Calculated properties

GeSi2O6 (space group C222)
functional: LDA
cell volume: 259.3 Å³
number of formula units Z: 2
volume per atom: 14.40 Å³

monoclinic Cs2KRbTe6 (space group #8)
functional: PBEsol
unit-cell volume: 806.3 Å³
number of formula units Z: 2

trigonal GaB3As3P (space group #156)
functional: PBEsol
volume of the conventional unit cell (Z = 1): 119.4 Å³
volume per atom: 14.93 Å³

tetragonal HfTiGa2 (space group #123)
functional: PBE
cell volume V: 68.68 Å³
number of atoms in the cell: 4